Calculated properties

[r²SCAN+rVV10] P6/mmm TiB2(0001) on P63/mmc Ti(10-11), fit 4: separation work = 8.81 J m-2, minimum atom–atom distance between film and substrate = 2.29 Å, contact potential difference Φ(TiB2) − Φ(Ti) = 2.22 eV
[DFT (r2SCAN)] AlGa3Ir4 (No. 123): Ir 5d projected DOS at the Fermi level (states/eV per Ir atom) = 0.35, Ga 4s projected DOS at the Fermi level (states/eV per Ga atom) = 0.046, Ga 4p projected DOS at the Fermi level (states/eV per Ga atom) = 0.078, Al 3p projected DOS at the Fermi level (states/eV per Al atom) = 0.065
[DFT (r2SCAN)] ScCmGe2O7 (No. 5): VB effective density of states at room temperature = 4e+20 cm^-3, VB1–VB2 splitting in the spin channel of the VBM = 0.04 eV, splitting between the highest spin-up and highest spin-down valence states = 0.96 eV
[r²SCAN+U] Bi2MnO6Sn (No. 146): energy above hull (E_hull) = 38 meV atom⁻¹, theoretical density = 8.19 g/cm^3, formation enthalpy with spin-orbit coupling = -1.565 eV/atom
[DFT (r2SCAN)] TiCu2Al on 6H-SiC(0001): interface energy E_int = 2.00 J m-2
[DFT (r2SCAN)] ScGa2 on AlP(001): interface energy E_int = 0.50 J m-2
[r²SCAN + SOC] AsBiOSr4 (No. 107), hole carriers: Seebeck coefficient α for a doping density of 1e+18/cm³ at 600 K = 522 μV K⁻¹, Seebeck coefficient α for a doping density of 1e+19/cm³ at 600 K = 324 μV K⁻¹, Seebeck coefficient α for a doping density of 1e+20/cm³ at 600 K = 138 μV K⁻¹, Seebeck coefficient α for a doping density of 1e+21/cm³ at 600 K = 50 μV K⁻¹
[HSE06 + SOC] Cu2Se2SiTe2Zn (No. 42): undoped electrical conductivity over relaxation time along the a axis at 600 K = 0.0013 ×10¹⁸ per Ω m s, undoped electrical conductivity over relaxation time along the a axis at 900 K = 0.045 ×10¹⁸ per Ω m s, σ_bb/τ at zero doping and T = 600 K = 0.00044 ×10¹⁸ per Ω m s, σ_bb/τ at zero doping and T = 900 K = 0.015 ×10¹⁸ per Ω m s, conductivity-to-relaxation-time ratio (undoped, c direction, 600 K) = 0.00057 ×10¹⁸ per Ω m s, conductivity-to-relaxation-time ratio (undoped, c direction, 900 K) = 0.019 ×10¹⁸ per Ω m s
[r²SCAN+rVV10] a-S0.64Ge0.29Te0.07 (remark: a learned potential made the glass): mass per unit volume = 2.91 g/cm^3
[DFT (r2SCAN)] GeSiSn (No. 44): lowest Γ-point phonon frequency excluding acoustic modes (imaginary reported as negative) = 56.29 cm^-1
[r²SCAN+U+rVV10] NH4VO(PO4)·H2O (No. 4): formation energy per atom = -1.5 eV/atom
[r²SCAN+rVV10] MgSb2Sr2 (No. 36): G = 21.3 GPa, E = 53.1 GPa, Poisson's ratio ν = 0.25, theoretical density = 4.36 g/cm^3, hydrostatic bulk modulus = 32.9 GPa, A_U = 0.99
[DFT (r2SCAN)] LiRhSe2 (R-3m): hole eff. mass (directional harmonic avg.) = 2.003 m_0, median optical excitation energy = 2.632 eV
[HSE06 with spin-orbit coupling where it matters, averaged at 300 K, over all directions] MgSi8C8 (R-3m): direction-averaged hole mass from HSE06 = 0.94 m_0
[r²SCAN+rVV10] SbOF (antimony(III) oxide fluoride) (No. 62): electron occupation of the 2p subshell per fluorine atom = 5.6, centre of gravity of the occupied F 2p states with respect to the top of the valence band = -3.71 eV
[DFT-PBEsol] L10 FeNi (No. 123), +3.6% shear strain between [001] and [100]: lowest Γ-point phonon frequency excluding acoustic modes (imaginary reported as negative) = 206.2 cm^-1
[PET-OMat-S (machine-learned potential)] Au2GeS4Si (No. 42): lowest Γ-point phonon frequency excluding acoustic modes (imaginary reported as negative) = -30.04 cm^-1
[DFT-PBEsol] YAl (Cmcm): lowest Γ-point phonon frequency excluding acoustic modes (imaginary reported as negative) = 122.6 cm^-1
[DFT (r2SCAN)] CoPtW2P4 (P-3m1): density of electronic states g(E) within roughly 0.2 eV on either side of the Fermi level = 0.297 states/eV per atom
[DFT (r2SCAN)] AuMg3Pd2 (No. 123): Pd 4d projected DOS at the Fermi level (states/eV per Pd atom) = 0.19, Au 5d projected DOS at the Fermi level (states/eV per Au atom) = 0.052
[DFT (r2SCAN)] B2Co3Hf (No. 191): net magnetization = 0.0 Bohr magnetons per atom
[r²SCANh] Ca10Ge16B6O51 (Pba2): mean atomic volume = 11 Å3/atom
[hybrid DFT (HSE06)] CaN2OW (No. 1): calculated energy band gap = 1.6 eV
[r²SCAN+rVV10] Al(111)/CaCl2(010) stack (remark: this method failed a lab check: work of separation): separation work = 0.236 J m-2
[hybrid DFT (HSE06)] Ba5O9Pt2 (No. 150), V_Pt, site 2d at 1/3 2/3 0.9: (+/−) CTL above the VBM = 0.78 eV, (+/−) CTL below the CBM = 2.90 eV, (−/3−) CTL above the VBM = 0.96 eV, (−/3−) CTL below the CBM = 2.72 eV, (3−/4−) CTL above the VBM = 1.48 eV, (3−/4−) CTL below the CBM = 2.20 eV
[DFT (r2SCAN)] LaNiSb (No. 216): vib. free energy (50 K) = 20 meV atom⁻¹, vib. free energy (100 K) = 14 meV atom⁻¹, vib. free energy (200 K) = -12 meV atom⁻¹, vib. free energy (298 K) = -50 meV atom⁻¹, vib. free energy (600 K) = -210 meV atom⁻¹, vib. free energy (1000 K) = -483 meV atom⁻¹
[r²SCAN+U] CoB4O7 (cobalt tetraborate) (No. 63), (110) surface plane, outermost layer BO, subsurface 3 O: surface energy per unit area = 0.6 J m-2
[DFT (r2SCAN)] Cu4TiZn3 (No. 123): mean Bader atomic volume of titanium = 10.1 Å³, mean Bader atomic volume of copper = 13.7 Å³, mean Bader atomic volume of zinc = 12.7 Å³
[G₀W₀@r²SCAN] Ag2Au4Bi (No. 63), start: r²SCAN: hot-electron lifetime at 2 eV (G0W0) = 9.8 fs, inelastic mean free path of electrons at 2 eV from one-shot GW = 8.7 nm, G0W0 quasiparticle lifetime of holes 2 eV below the Fermi level = 15.6 fs, G0W0 hole inelastic mean free path at 2 eV = 7.1 nm, inelastic mean free path of electrons at 5 eV from one-shot GW = 2.3 nm
[DFT (r2SCAN)] Al3Ti2V2 (No. 65): avg. Im ε_inter for λ from 800 to 2500 nm = 38
[MS1] SSe2Te2Zn5 (No. 8), neutral Te_i, 30-atom cell, from the pure elements (remark: doubtful: it includes the strain energy of another functional's geometry): ΔE_f = 2.7 eV
[DFT (r2SCAN)] BaGd2Se4 (No. 62): G = 27 GPa, E = 70 GPa